DFT results

With r2SCAN, we obtain for ZrFeAs [I4/mmm] a product of resistivity and electron mean free path along the least favourable axis of 21.9 ×10⁻¹⁶ Ω m² and a spin polarization of the current of 10 %.
With r2SCAN, we obtain for the scandium titanium nickel nitride Sc2Ti4Ni3N3 [C2/c, no. 15] a Sc 3d electron count per atom (filled states) of 1.7, a band center ε_3d − EF of occupied Sc states of -2.41 eV, a Ti 3d electron count per atom (filled states) of 2.7, a band center ε_3d − EF of occupied Ti states of -2.70 eV, a Ni 3d electron count per atom (filled states) of 8.8 and a band center ε_3d − EF of occupied Ni states of -2.23 eV.
Calculations on BaGeSi [Pmmm, no. 47] with r2SCAN yield a NN Si–Si separation of 2.35 angstrom, a shortest Ge–Si bond length of 2.43 angstrom, a shortest Ba–Si bond length of 3.40 angstrom and a shortest Ba–Ge bond length of 3.53 angstrom.
With r2SCAN+U, scaled to measurement, we obtain for the calcium platinum oxide CaPtO3 [Cmcm, no. 63] a r²SCAN+U emission energy Eem of Mn²⁺ of 2.08 eV.
With PBEsol, we obtain for Ga2SSe2 [Imm2, no. 44] a minimum optical phonon frequency ω_min at the Γ point (imaginary modes negative) of 79.04 cm-1, an average high-frequency dielectric constant of 7.483 and a zero-frequency electronic refractive index (directional average) of 2.736.
With r2SCAN, we obtain for AuY4SeS2 [P2/m, no. 10] a volume per atom of 23 Å^3/atom.
With HSE06, we obtain for the platinum germanide PtGe [P63/mmc, no. 194] (lattice fixed to that of ZrGe) a D(E) averaged from about 0.2 eV below to about 0.2 eV above EF of 0.377 states/eV per atom.
With r2SCAN, we obtain for the cesium scandium indium fluoride Cs2ScInF6 [Fm-3m, no. 225] a crystallographic density Dx of 4.43 g/cm³, a formation energy ΔEcp relative to the most competing phases of 49 meV per atom and an E_coh of 4.60 eV atom⁻¹.
Calculations on In6PBi2Sb3 [Cm] (+2% uniaxial strain along [001]) with PBEsol yield a D(E) averaged from about 0.4 eV below to about 0.4 eV above EF of 0.104 states/eV per atom, an elastic strain energy of 1.831 meV per atom and a uniaxial stress (tension positive) of 0.908 GPa.
With PBEsol, we obtain for YZrLi2 intermetallic [Fm-3m, no. 225] a K0 of 43 GPa.
Calculations on the manganese iridium telluride Mn3IrTe8 [R-3m, no. 166] with r2SCAN+rVV10 yield a DOS at EF with SOC of 0.40 per eV per atom.
Calculations on Sr2Zn2Ga3 [C2/m] with r2SCAN (remark: metallic, and in good metals electrons carry most of the heat) yield a Pugh ratio (K/G) of 1.90, a vl of 3.82 km/s, a transverse speed of sound of 2.13 km/s, an average elastic wave velocity vm of 2.37 km/s, a characteristic Debye temperature Θ of 243 K and a minimum phonon thermal conductivity of 0.54 W/m·K.
With r2SCAN+rVV10, we obtain for the interface between Rh(001) and ZrO2(210) (polar orthorhombic hafnia structure) an interfacial distance of 1.64 angstrom.
With r2SCAN, we obtain for Nb6P2N [C2/m, no. 12] a volume-normalised absorption cross-section of a small spherical particle in water over 400–700 nm of 11 μm²/μm³ and a volume-normalised absorption cross-section of a small spherical particle in water over 700–1350 nm of 4.5 μm²/μm³.
With HSE06, we obtain for Hf29TiO32N18 [Cm] a theoretical energy gap including spin-orbit interaction of 1.32 eV.
With r2SCAN, we obtain for the sodium magnesium fluoride NaMgF3 [Cmcm, no. 63] a magnitude of CQ(Mg) of 3.82 MHz and a highest Mg NQR frequency of 1.11 MHz.
With PBEsol, we obtain for the indium aluminum phosphide In2AlP3 [P3m1, no. 156] (remark: without LO-TO splitting) a highest Γ-point phonon frequency of 426 cm-1.
Calculations on iron on the strontium site (Fe_{Sr}) in Sr4As2O [I4/mmm, no. 139] (direct coordinates 0 0.5 0, Wyckoff symbol 4c) with r2SCAN+rVV10 with HSE06 band edges yield a charge-state transition level (1+/0) referenced to the VBM of 0.38 eV, a charge-state transition level (1+/0) under the CBM of 1.45 eV and a charge-state transition level (0/1-) referenced to the VBM of 1.70 eV.
With r2SCAN, we obtain for Mg2Ag5Ga2 [C2/c] an average volume of magnesium atoms by Bader partitioning of 6.6 Å^3, an average volume of silver atoms by Bader partitioning of 21.5 Å^3 and an average volume of gallium atoms by Bader partitioning of 20.1 Å^3.
With r2SCAN with spin–orbit coupling, we obtain for mobile holes (h⁺) in cubic perovskite SnBaO3 a Seebeck coefficient S at T = 600 K and doping concentration 1e+18 cm⁻³ of 809 μV/K, a Seebeck coefficient S at T = 600 K and doping concentration 1e+19 cm⁻³ of 611 μV/K, a Seebeck coefficient S at T = 600 K and doping concentration 1e+20 cm⁻³ of 413 μV/K and a Seebeck coefficient S at T = 600 K and doping concentration 1e+21 cm⁻³ of 218 μV/K.
Calculations on the sodium thallium manganese chloride NaTl3MnCl6 [R-3c, no. 167] with r2SCAN+U+rVV10 yield a maximum local spin magnetic moment μ_spin within a sphere of 4.49 μ_B, a mean spin splitting ⟨ΔEs⟩ of the filled bands (topmost 1 eV) of 0.017 eV, an avg. spin splitting (CBM to CBM + 1 eV) of 0.019 eV and a min E(other magnetic orders) − min E(altermagnetic orders) of -0.1 meV per magnetic atom.
With r2SCAN+U, we obtain for Na3GdMn3O15As3 [P63/m, no. 176] a magnitude of CQ(Gd) of 296 MHz, a highest Gd NQR frequency of 148 MHz, a zz component of the Mn electric-field-gradient tensor in its principal axis system of 2.32 ×10²¹ V/m², a manganese electric field gradient (EFG) asymmetry parameter of 0.92, a magnitude of CQ(Mn) of 18.5 MHz and a highest Mn NQR frequency of 4.95 MHz.
With r2SCAN, we obtain for La2Rh4Bi3Sb [P-4m2] a product of resistivity and electron mean free path along the least favourable axis of 34.0 ×10⁻¹⁶ Ω m² and a spin polarization of the current of 20 %.
With r2SCAN, we obtain for a (001) slab of MnGaAl intermetallic [P4/nmm, no. 129] a surface formation energy of 1.2 J m-2.
With r2SCAN+rVV10 with HSE06 band edges, we obtain for cobalt on the magnesium site (Co_{Mg}) in magnesium zinc telluride MgZnTe2 [P-4m2, no. 115] (remark: further charges may be stable) a zero-phonon transition energy for hole capture by the q = -1 defect of 1.84 eV, a Franck–Condon shift for hole capture at charge -1 of 0.18 eV, an average phonon energy ⟨ħω⟩ for hole trapping at a defect of charge -1 of 21 meV, a lower-bound Huang-Rhys factor for capture of a hole by the defect with charge -1 of 8.9, a classical barrier height Eb for nonradiative h⁺ capture at q = -1 of 3.77 eV and an emission maximum assuming radiative hole capture by a center of charge -1 of 1.66 eV.
Calculations on Ni14ZnSn intermetallic [P4/mmm, no. 123] with r2SCAN yield a net μ_spin (SOC) of 8.04 μB per formula unit.
With r2SCAN+rVV10, we obtain for La6As3P2S [C2/m] a Drude plasma energy ħΩ_p of 2.85 eV, a Fermi velocity vF (rms) of 6.50 ×10⁵ m/s, an electrical resistivity times electron MFP of 39.7 ×10⁻¹⁶ Ω m², a minimum unscreened plasma frequency of 2.73 eV, a ħω_p (max) of 2.93 eV and a ρλ product along the best axis of 37.3 ×10⁻¹⁶ Ω m².
Calculations on the barium copper arsenide Ba3Cu2As4 [C2/m, no. 12] with r2SCAN+rVV10 yield a Ba 5d PDOS at EF (states/eV/Ba atom) of 0.022, a Cu 3d PDOS at EF (states/eV/Cu atom) of 0.019, an As 4s PDOS at EF (states/eV/As atom) of 0.002 and an As 4p PDOS at EF (states/eV/As atom) of 0.059.
Calculations on YNi4In intermetallic [Cmmm, no. 65] with r2SCAN yield an interband ε2 at 3 eV of 8.5 and an interband ε2 at 5 eV of 6.5.
Calculations on Co2PtAl4 intermetallic [Imm2, no. 44] with HSE06 yield a D(E) averaged from about 0.2 eV below to about 0.2 eV above EF of 0.242 states/eV per atom.
Calculations on nitrogen on the oxygen site (N_{O}) in rhombohedral SmOF with r2SCAN with HSE06 band edges (remark: further charges may be stable) yield a PL band width W(300 K) for electron capture by the 0 state of 0.64 eV.
With r2SCAN+D3(BJ)-ATM, we obtain for the magnesium silver tin sulfide MgAg2SnS4 [P-42m, no. 111] a heat of formation of -0.7 eV atom⁻¹.